PBE run on YSc₂InN₄ (I4̄m2, #119), +1% biaxial strain in the (001) plane finished: cell length a = 4.726 Å, c-axis lattice parameter = 9.273 Å, mass per unit volume = 5.607 g/cc, average nearest-neighbor distance = 2.261 Å, shortest Y–neighbor distance in the first coordination shell = 2.365 Å, longest Y bond length in the first coordination shell = 2.399 Å